First-principles data

Au2IrMg8 in C2/m, monoclinic; r2SCAN meta-GGA; ε2^inter(0.5 eV): 78; ε2^inter(0.75 eV): 54; ε2^inter(1 eV): 40; ε2^inter(1.25 eV): 28; ε2^inter(1.5 eV): 18; ε2^inter(2 eV): 13
Br8CuMn3 in C2/m, monoclinic; r2SCAN+U+rVV10 shifted to the HSE06 gap; refractive index extrapolated to infinite wavelength: 2.08; high-frequency dielectric constant ε∞: 4.31; refractive index at 589 nm: 2.14; long-wavelength birefringence: 0.130; refractive-index anisotropy at 589 nm: 0.186; direct absorption edge (α = 1 μm⁻¹): 1.67 eV
Ag2Cr2O6Pd in C2/m, monoclinic; r2SCAN+U; ΔE_hull: 43 meV/atom; calculated density: 6.04 g/cm³
CsTlCoCl4 in P21/m; HSE06 hybrid DFT; largest absolute integrated magnetization in any Co atomic sphere: 2.58 Bohr magnetons
NaIn(IO3)4 in P21/c; r2SCAN+rVV10; zz component of the Na electric-field-gradient tensor in its principal axis system: -1.34 ×10²¹ V/m²; quadrupole asymmetry parameter for sodium: 0.84; Na quadrupolar coupling constant CQ (absolute value): 3.36 MHz; highest nuclear quadrupole resonance frequency of sodium: 1.87 MHz; zz component of the In electric-field-gradient tensor in its principal axis system: -4.58 ×10²¹ V/m²; quadrupole asymmetry parameter for indium: 0.73
cubic LaPd3 (100) on cubic YSe (100); r2SCAN+rVV10; work of separation (WoS): 2.47 J/m^2; shortest interfacial contact distance: 2.87 Å; Φ(LaPd3) − Φ(YSe): 2.31 eV
ordered Sn0.5Ge0.25Si0.25 in I-42d, tetragonal; r2SCAN meta-GGA; pressure derivative of the band gap: 138 meV/GPa; calculated band gap volume deformation potential: -8.17 eV; calculated V(∂Eg^dir/∂V): -8.17 eV; bulk modulus B: 59.3 GPa
As5MgSn4 in P3m1, trigonal; r2SCAN+rVV10; Sn-5s N(EF) per eV per Sn atom: 0.030; Sn-5p N(EF) per eV per Sn atom: 0.041; As-4s N(EF) per eV per As atom: 0.011; As-4p N(EF) per eV per As atom: 0.15
chalcopyrite ZnGeP2 in I-42d, interstitial Ge, in the growth that favours it most; r2SCAN with HSE06 band edges; charge-state -3 formation energy (EF at the VB maximum): 9.91 eV; charge-state -4 formation energy (EF at the VB maximum): 12.15 eV
CdSO4·H2O in P2_1/c, monoclinic; r2SCAN meta-GGA; zz component of the Cd electric-field-gradient tensor in its principal axis system: 5.50 ×10²¹ V/m²; quadrupole asymmetry parameter for cadmium: 0.47; zz component of the S electric-field-gradient tensor in its principal axis system: -1.06 ×10²¹ V/m²; quadrupole asymmetry parameter for sulfur: 0.68; S quadrupolar coupling constant CQ (absolute value): 1.77 MHz; highest nuclear quadrupole resonance frequency of sulfur: 0.952 MHz
Pd5BiAs in P4/mmm; r2SCAN meta-GGA; ε2^inter(3 eV): 13; ε2^inter(5 eV): 6.3
ClLaO3Te in Pnma, orthorhombic; r2SCAN meta-GGA; average volume per atom: 22.1 Å3/atom
CoNTi2 in Cmcm, orthorhombic; PBEsol+DMFT; largest persistent d-electron local moment in the paramagnet: 0.212 Bohr magnetons; maximum instantaneous local moment of a d shell: 1.579 Bohr magnetons; quasiparticle mass enhancement factor m*/mb: 1.310
Y2NiGe in P21/m; PET-OMat-S (machine-learned potential); average volume per atom: 21.8 Å3/atom
krauskopfite (BaSi2O4(OH)2·2H2O), (001) surface plane, terminated by H (out of O3H) over O (out of SiOH), H, SiH (out of SiOH), H, 3 O (out of O3H) and BaO, from the bulk band edges; HSE06 hybrid DFT; VBM depth below vacuum: 8.04 eV
FMoO in P3m1, trigonal; r2SCAN+U+rVV10; mean Bader atomic volume of molybdenum: 13.8 Å³; mean Bader atomic volume of oxygen: 12.8 Å³; mean Bader atomic volume of fluorine: 11.5 Å³
CCo2PSc in Cmcm, orthorhombic; r2SCAN meta-GGA; bulk modulus B: 200 GPa
La3O8PuRb4 in R-3m, rhombohedral; r2SCAN meta-GGA; saturation magnetization: 0.19 T
Ag2AuPd6 in Fmmm, orthorhombic; r2SCAN meta-GGA; resistivity–mean free path product along the worst axis: 12.0 ×10⁻¹⁶ Ω m²
O6TeTlU in Imma, orthorhombic; r2SCAN meta-GGA; distance between the nearest tellurium and oxygen atoms: 1.91 Å; distance between the nearest uranium and oxygen atoms: 2.10 Å; distance between the nearest thallium and oxygen atoms: 2.75 Å
Zr8In4Cd3Ga in I4/mmm, -1.5% uniaxial strain along [001], other dimensions held; r2SCAN meta-GGA; DOS within ~0.4 eV of EF: 0.675 states/eV per atom; total energy per atom referenced to zero strain: 2.314 meV/atom; tension-positive uniaxial stress: -2.225 GPa
Sc2MgZr in P4/mmm; r2SCAN meta-GGA; distance between the nearest scandium and zirconium atoms: 3.18 Å; distance between the nearest scandium and magnesium atoms: 3.23 Å
FeNiPt4 in Cmmm; r2SCAN meta-GGA; bare Drude plasma energy: 6.49 eV; lowest bare plasma energy over all polarisations: 5.66 eV; negative of the ratio of the real to the imaginary part of the permittivity at 633 nm: 0.49; solar absorptance at zero transmittance: 28 %; daylight transmittance of a 10 nm film: 15 %; energy width ΔE of the hyperbolic window: 0.00 eV
As4La2YZr in P2/m, monoclinic; r2SCAN+rVV10; resistivity–mean free path product along the worst axis: 28.3 ×10⁻¹⁶ Ω m²
Cd2CuInS4 in I-42m, tetragonal; r2SCAN+rVV10; rigidity modulus: 20 GPa; E: 56 GPa
MgPd14Ti in P4/mmm, tetragonal; r2SCAN meta-GGA; distance between the nearest titanium and palladium atoms: 2.72 Å; NN Pd–Pd separation: 2.74 Å; distance between the nearest magnesium and palladium atoms: 2.75 Å
UWO6 in R-3; r2SCAN+U; total (electronic + ionic) dielectric constant: 154.3
CdHg6S2SeTe4 in Cm, monoclinic; r2SCAN meta-GGA; θD from elastic constants: 145.7 K
Pb3S5Sn2 in Immm, orthorhombic, neutral interstitial H atom (H_i), 30 atoms per supercell, pure elements as reference; HSE06 hybrid DFT (remark: doubtful: it includes the strain energy of another functional's geometry); ΔEf: 1.37 eV
Sn4TeS3 in Pm; r2SCAN and r2SCAN+rVV10 (remark: signs depend on the cell's orientation); bare electronic contribution to r33: -2.24 pm/V; bare electronic contribution to r11: -1.48 pm/V; bare electronic contribution to r21: -2.12 pm/V; bare electronic contribution to r13: 0.88 pm/V; bare electronic contribution to r23: 0.88 pm/V; bare electronic contribution to r62: -2.36 pm/V
Mn2AlCr3S8 in R-3m, at 300 K; r2SCAN meta-GGA; ω at 50% κph accumulation (100 nm grains): 86 cm⁻¹; ω at 90% κph accumulation (100 nm grains): 207 cm⁻¹
Sc2Zr3In3 in Pmmm; r2SCAN meta-GGA; log-log slope of magnetic moment versus volume: 4.31; bulk modulus B: 83.0 GPa